Simulation summary

HP3-S2Si
functional: LDA
unit-cell volume (Z = 4): 249.2 Å³
volume per atom: 20.77 Å³

triclinic Cu4NiPd7 (space group P-1, No. 2)
functional: r²SCAN
volume of the conventional unit cell (Z = 1): 163.3 Å³

tetragonal InMnTi2 (space group P4/mmm, No. 123)
functional: r²SCAN
volume of the unit cell (4 atoms): 63.80 Å³
volume per atom: 15.95 Å³

cubic Bi3Lu4P (space group Pm-3m, No. 221)
functional: GGA-PBE
remark: doubtful
unit cell volume: 223.6 Å³
number of formula units Z: 1